{"compound": "Ti5Fe4Ag", "space_group": "P4/mmm", "method": "r²SCAN", "ΔE_hull [meV/atom]": 36, "E_coh per atom [eV per atom]": 4.65, "D(E_F) [per eV per atom]": 0.52, "bare Sommerfeld coefficient [mJ/(mol K²)]": 12.4, "volumetric mass density [g/cm3]": 6.78}